DFT results

DFT (r2SCAN) gives Y2NiCu3Al4 (P-4m2) a volume-normalized absorption cross section of a small nanosphere in water (400–700 nm) of 26 μm²/μm³ and a volume-normalized absorption cross section of a small nanosphere in water (700–1350 nm) of 4.6 μm²/μm³.
DFT (r2SCAN) predicts that FeSi2 (C2/m) has a second-order elastic constant C11 of 416 GPa, a second-order elastic constant C12 of 128 GPa, a second-order elastic constant C13 of 108 GPa, a second-order elastic constant C23 of 113 GPa and a second-order elastic constant C33 of 318 GPa.